Simulation summary

monoclinic C13H17N3O in P21 was studied in r2SCAN+rVV10 shifted to the HSE06 gap, where its refractive index extrapolated to infinite wavelength equals 1.71, its optical permittivity ε_opt equals 2.91, its n at 589 nm equals 1.74, its Δn(λ → ∞) equals 0.182, its birefringence at a wavelength of 589 nm equals 0.206 and its V_d equals 29.
cubic Al4Ag4Sr3 in I-43m was studied in r²SCAN, where its CIELAB lightness L* equals 82, its a* (CIELAB colour) equals -3, its CIELAB b* equals 3 and its colour coordinate C* (CIELAB) equals 4.
Within r²SCAN, tetragonal Ga6Sr in P4/mmm is found to have a theoretical E_g of 0.00 eV.
Within r²SCAN, monoclinic WTa in C2/m is found to have an elastic constant C46 of 1.6 GPa.
Within r2SCAN+rVV10, monoclinic Ba4TeI4 in C2/m is found to have a reflectivity (450 nm) of 7 %, a reflectivity (550 nm) of 4 %, a reflectivity (633 nm) of 3 % and a reflectivity (650 nm) of 3 %.
Within r²SCAN, orthorhombic AlGa2BP4 in Amm2 (ε_[010] = -1.5%, uniaxial) (remark: without LO-TO splitting) is found to have a maximum zone-center phonon frequency (no LO-TO splitting) of 627 1/cm.
tetragonal Ga4Au3Ca in P4/mmm was studied in r²SCAN, where its density of electronic states at ε_F equals 0.34 per eV per atom.
Within r²SCAN, Mg2IrAl in P63/mmc is found to have an elastic constant C11 of 189 GPa, an elastic constant C12 of 93.5 GPa, an elastic constant C13 of 67.8 GPa, an elastic constant C33 of 123 GPa and an elastic constant C44 of 45.2 GPa.
Within PET-OMAD-S (machine-learned potential), hexagonal AlPd2Y in P63/mmc (under an applied pressure of 3 GPa) is found to have a volume per atom of 17.8 Å³/atom.
orthorhombic Mg2GeSiN4 in Pmn21 was studied in AFQMC on cohesion (against r2SCAN), where its cohesive energy correction ΔE_coh from AFQMC equals 0.04 eV/atom.
Within r2SCAN+rVV10, I41/amd Mg2NF(001) on Fd-3m Ge(110), fit 3 is found to have an interfacial work of separation of 0.785 J m⁻², a shortest interatomic distance across the interface of 2.04 Å and an interfacial dipole energy of -2.00 eV.
Pb(XeF2)3(AsF6)2 in C2/m was studied in HSE, where its theoretical E_g equals 4.40 eV.
rhombohedral MoBa3O6 in R-3 was studied in r²SCAN, where its F_vib including zero-point energy at 50 K equals 51 meV atom⁻¹, its F_vib including zero-point energy at 100 K equals 48 meV atom⁻¹, its F_vib including zero-point energy at 200 K equals 33 meV atom⁻¹, its F_vib including zero-point energy at 298 K equals 10 meV atom⁻¹, its F_vib including zero-point energy at 600 K equals -100 meV atom⁻¹ and its F_vib including zero-point energy at 1000 K equals -303 meV atom⁻¹.
orthorhombic PdF4 in Fdd2 was studied in r²SCAN, where its incompressibility equals 40 GPa.
Within r²SCAN, Ag4(SO4)Te in P213 is found to have a ⟨q_Bader⟩(Ag) of 0.43 e, a ⟨q_Bader⟩(Te) of -0.16 e, a ⟨q_Bader⟩(S) of 4.03 e and a ⟨q_Bader⟩(O) of -1.40 e.
Within r²SCAN, tetragonal PtRu2Nb in P4/mmm is found to have a theoretical band gap with SOC of 0.00 eV.